- γ-CuMoO4: r²SCAN highest phonon frequency 1012 cm-1, highest longitudinal phonon frequency at gamma 1012 cm-1, mean phonon frequency 372 cm-1, Debye temperature of the mean phonon frequency 714 K, widest phonon gap 44 cm-1, zero point energy 69.3 meV/atom
- Mg30CoAlO32 (P4/mmm): r²SCAN+U volume 9.3 Å³ per atom
- C15H12BrNO (P2_1, No. 4): r²SCAN+rVV10 hole mass (along a) 2.0 m_e, hole mass (along b) 2.3 m_e
- Gd3SbO3 (C2/m, No. 12), at 300 K: r²SCAN lattice thermal conductivity within one 100 nm grain (a) 1.5 W/(m K), lattice thermal conductivity within one 100 nm grain (b) 2.8 W/(m K), lattice thermal conductivity within one 100 nm grain (c) 1.5 W/(m K)
- MnFeNi2 (Pmmm, No. 47), +1.5% uniaxial strain along [001]: GGA-PBEsol (remark: not the ground state) net magnetic moment 1.24 μB per atom
- MgZn2Mn3O8 (P1, No. 1): r²SCAN+U bulk modulus 148 GPa
- LaScNi10 (Pmmm, No. 47): r²SCAN mean Bader charge (La) 1.44 e, mean Bader charge (Sc) 1.68 e, mean Bader charge (Ni) -0.31 e
- La4ScMg3 (P4/mmm, No. 123): r²SCAN unscreened plasma energy of free electrons 2.73 eV, least unscreened plasma energy over polarisations 1.83 eV, lowest plasmon 10.51 eV, plasmonic quality −ε1/ε2 at 633 nm 0.29, sunlight absorbed by an opaque piece 39 %, daylight through a 10 nm film 27 %
- hexagonal K2SiF6 (P6_3mc, No. 186), (21-30) slab, F termination above F, half a plane of F, half a plane of K, half a plane of F, F, KSi and F, from the bulk band edges: HSE surface electron affinity 0.06 eV
- Cu2GaAlO4 (P-3m1, No. 164), Si incorporated on the Al sublattice (Si_Al): r²SCAN with HSE06 band edges transition level above valence band (+1/0) 2.80 eV, transition level below conduction band (+1/0) 0.09 eV
- ZnGeF6 (P-31c, No. 163), at 600 K: r²SCAN lattice thermal conductivity 2.6 W/(m K), isotopically pure lattice thermal conductivity 2.6 W/(m K), lattice thermal conductivity in 100 nm grains 2.2 W/(m K), lattice thermal diffusivity 0.75 mm²/s, isochoric heat capacity 3.40 MJ/(m³ K), heat capacity weighted anharmonic linewidth percent of frequency 5.6
- Rb2K2ZnBi2 (R-3m, No. 166): N12 formation energy -0.21 eV per atom
- amorphous Si41H38N21 at 2.170 g/cm³: r²SCAN+rVV10 (remark: a learned potential made the glass) Young's modulus 89.662 GPa, mean bond length 1.948 Å, formation energy -0.313 eV/atom, pressure 2.966 GPa
- Sr2Co(BO3)2 (C2/m, No. 12), (001) slab, Sr termination above 2 O, from the bulk band edges: r²SCAN+U surface ionization energy 4.03 eV
- Y4MgGa12 (Im-3m, No. 229): r²SCAN interband ε2 (0.5 eV) 119, interband ε2 (0.75 eV) 64, interband ε2 (1 eV) 51, interband ε2 (1.25 eV) 50, interband ε2 (1.5 eV) 37, interband ε2 (2 eV) 34
- KBa3VSb4 (P-43n, No. 218): r²SCAN density 4.56 g/cm³, energy above competing phases 96 meV/atom, cohesive energy 3.31 eV/atom
- Mg2GaPN4 (Pmn2_1, No. 31), at 600 K: r²SCAN lattice thermal conductivity (a) 20 W/(m K), lattice thermal conductivity (b) 14 W/(m K), lattice thermal conductivity (c) 21 W/(m K)
- ScInSe2 (P63/mmc): r²SCAN bulk modulus 45 GPa
- C10H5Cl2NO2 (P-1, No. 2): r²SCAN+SOC valence spin splitting 0.00 meV, valence spin splitting coefficient α 0.00 eV Å, conduction spin splitting 0.00 meV, conduction spin splitting coefficient α 0.00 eV Å
- β-LaSc3(BO3)4 (R32, No. 155), holes: r²SCAN+SOC Seebeck coefficient at 600 K (doping 1e+18 per cm³) 667 μV/K, Seebeck coefficient at 600 K (doping 1e+19 per cm³) 469 μV/K, Seebeck coefficient at 600 K (doping 1e+20 per cm³) 275 μV/K, Seebeck coefficient at 600 K (doping 1e+21 per cm³) 106 μV/K
- Cu2W4O11Te2 (Ccce): r²SCAN density 7.07 g/cm³, energy above competing phases 47 meV/atom, cohesive energy 5.76 eV/atom, states at Fermi level 0.21 per eV per atom
- rhombohedral YOF (R-3m), holes: r²SCAN+SOC highest power factor over relaxation time (300 K) 18 ×10¹⁰ W/(m K² s), highest power factor over relaxation time (600 K) 31 ×10¹⁰ W/(m K² s), highest power factor over relaxation time (900 K) 35 ×10¹⁰ W/(m K² s)
- BaCuZnGe2 (I-4m2, No. 119): r²SCAN interband ε2 (3 eV) 14, interband ε2 (5 eV) 7.9
- La4Si2O7S3 (I4_1/amd, No. 141): HSE computed band gap 3.74 eV
- Cs2TlInBr4 (P2/m, No. 10): r²SCAN density 4.413 g/cm³, mean distance to the nearest neighbour 3.436 Å, lattice constant a 8.516 Å, lattice constant b 4.950 Å, lattice constant c 8.572 Å, β of the conventional cell 109.6 °
- Hf2ZrO6 (P4_2/nmc, No. 137): HSE volume 11.1 Å³ per atom
- Na4PoSe (P4/mmm, No. 123): r²SCAN+rVV10 volume 29.7 Å³ per atom
- Y6PdSb2 (P-62m, No. 189): r²SCAN+rVV10 states at Fermi level with spin-orbit coupling 0.61 per eV per atom
- NaBC4O8 (Cmcm, No. 63), (100) slab, O termination above O and C: r²SCAN outer atoms move out from slab middle (O) -0.04 Å
- Sr2TmReO6 (Fm-3m): r²SCAN reflectance (450 nm) 13 %, reflectance (550 nm) 11 %, reflectance (633 nm) 9 %, reflectance (650 nm) 9 %
- CsAuUTe3 (Cmcm): r²SCAN+rVV10 distance to the next valence band of its spin 0.00 eV
- YTe3 (Cmcm, No. 63): r²SCAN+rVV10 rms displacement along one axis at 298 K (Y) 0.094 Å, rms displacement along one axis at 298 K (Te) 0.099 Å